First-principles data

1. orthorhombic GaPt2Sb (space group Pmmn): r²SCAN density 12.85 g/cm³, energy above competing phases 42 meV/atom, cohesive energy 4.74 eV/atom, states at Fermi level 0.37 per eV per atom
2. Co7Pt (space group Fmm2): r²SCAN density 11.09 g/cm³, energy above competing phases 47 meV/atom, cohesive energy 4.86 eV/atom, states at Fermi level 0.78 per eV per atom
3. trigonal In3N2Sb (space group P31m): r²SCAN density 6.520 g/cm³, mean distance to the nearest neighbour 2.287 Å, lattice constant a 6.750 Å, lattice constant c 6.380 Å, mean distance from the N site to its 4 nearest neighbours 2.262 Å
4. 45.1SiO2–22La2O3–32.9HfO2 glass (mol%): r²SCAN+rVV10 (remark: a learned potential made the glass) density 5.76 g/cm³
5. monoclinic Hf2BAsO8 (space group C2): r²SCAN density 8.45 g/cm³, cohesive energy 6.42 eV/atom
6. rhombohedral Mn13Li8O32 (space group R32): r²SCAN density 4.03 g/cm³, energy above competing phases 66 meV/atom, cohesive energy 4.74 eV/atom, states at Fermi level 0.19 per eV per atom
7. rhombohedral Ba2MnB2O6 (space group R-3m): r²SCAN+U density 5.22 g/cm³
8. tetragonal Ga10NiY2 (space group I4/mmm): r²SCAN density 6.58 g/cm³
9. amorphous Ge28Sn6Se66: r²SCAN+rVV10 (remark: a learned potential made the glass) density 4.324 g/cm³, Young's modulus 16.084 GPa, mean coordination 2.657, mean bond length 2.424 Å, formation energy -0.222 eV/atom
10. cubic Ga2Ca6NF (space group Fm-3m): r²SCAN density 3.01 g/cm³
11. 81.7ZnO–18.3In2O3 glass (mol%): r²SCAN+rVV10 (remark: a learned potential made the glass) density 6.098 g/cm³, Young's modulus 97.594 GPa, mean coordination of the cations 4.562, mean bond length 2.049 Å, formation energy -1.614 eV/atom
12. monoclinic SnGa2Ag (space group C2/c): r²SCAN density 7.31 g/cm³
13. amorphous Zr92Hf8 oxide: r²SCAN+rVV10 (remark: a learned potential made the glass) density 5.83 g/cm³
14. CaTa2O6 (space group Pnma): r²SCAN density 7.41 g/cm³, energy above competing phases -29 meV/atom, cohesive energy 7.18 eV/atom
15. tetragonal Zn2Cu2La (space group I4/mmm): r²SCAN density 7.26 g/cm³
16. 41.7Al2O3–33.1HfO2–15.7Sc2O3–9.4SiO2 glass (mol%): r²SCAN+rVV10 (remark: a learned potential made the glass) density 4.861 g/cm³, Young's modulus 139.640 GPa, mean coordination of the cations 5.187, mean bond length 1.947 Å, formation energy -3.427 eV/atom
17. orthorhombic NiNbB (space group Cmcm): r²SCAN density 8.10 g/cm³, energy above competing phases 22 meV/atom, states at Fermi level 0.41 per eV per atom
18. Ca54B24Si15Zr7 glass: r²SCAN (remark: a learned potential made the glass) density 2.16 g/cm³
19. 81SiO2–12.5Li2O–6.5Y2O3 glass (mol%): r²SCAN+rVV10 (remark: a learned potential made the glass) density 2.709 g/cm³, Young's modulus 70.841 GPa, mean coordination of the cations 4.150, mean bond length 1.791 Å, formation energy -2.997 eV/atom
20. tetragonal Ga3Pt4MnLa2 (space group P-4m2): r²SCAN density 11.3 g/cm³
21. trigonal Ga3AlBa2O8 (space group P3): HSE density 4.817 g/cm³, mean distance to the nearest neighbour 1.948 Å, lattice constant a 5.297 Å, lattice constant c 9.062 Å, mean distance from Al to its 4 nearest neighbours 1.751 Å, mean distance from Ga to its 4 nearest neighbours 1.829 Å
22. amorphous Ga26Sb20Te54: r²SCAN+rVV10 (remark: a learned potential made the glass) density 5.541 g/cm³, Young's modulus 27.288 GPa, mean coordination 3.040, mean bond length 2.736 Å, formation energy -0.178 eV/atom
23. 85.2Al2O3–14.8ZrO2 glass (mol%): r²SCAN+rVV10 (remark: a learned potential made the glass) density 3.436 g/cm³, Young's modulus 158.120 GPa, mean coordination of the cations 4.800, mean bond length 1.853 Å, formation energy -3.260 eV/atom
24. CdGaSbTe (space group R3m): r²SCAN+rVV10 density 5.71 g/cm³, energy above competing phases 42 meV/atom, cohesive energy 2.72 eV/atom
25. hexagonal Ta4GeC2P (space group P-6m2): r²SCAN density 12.80 g/cm³, mean distance to the nearest neighbour 2.314 Å, lattice constant a 3.286 Å, lattice constant c 11.81 Å, mean distance from the Ta site to its 3 nearest neighbours 2.216 Å
26. orthorhombic Ga6V2Hf3 (space group Pmmn): r²SCAN density 9.54 g/cm³, energy above competing phases 6 meV/atom, cohesive energy 4.63 eV/atom, states at Fermi level 0.41 per eV per atom
27. tetragonal Rh2CoSc3 (space group P4/mmm): r²SCAN density 6.82 g/cm³
28. rhombohedral Hf2Ni2GeTe5 (space group R-3m): r²SCAN+rVV10 density 8.04 g/cm³, cohesive energy 4.55 eV/atom, states at Fermi level 0.411 per eV per atom
29. orthorhombic AuTlSe (space group Cmcm): r²SCAN density 8.97 g/cm³, energy above competing phases 30 meV/atom, cohesive energy 2.97 eV/atom
30. rhombohedral BiSnK (space group R3m): r²SCAN density 5.22 g/cm³, energy above competing phases -25 meV/atom, cohesive energy 2.49 eV/atom
31. monoclinic Ga2Ag2TeSe3 (space group C2): HSE density 5.636 g/cm³, mean distance to the nearest neighbour 2.513 Å, lattice constant a 12.77 Å, lattice constant b 6.067 Å, lattice constant c 6.179 Å, β of the conventional cell 117.6 °
32. amorphous Hf44Nb30Zr16Ta10 oxide: r²SCAN+rVV10 (remark: a learned potential made the glass) density 7.090 g/cm³, Young's modulus 123.063 GPa, mean coordination of the cations 6.208, mean bond length 2.061 Å, formation energy -3.362 eV/atom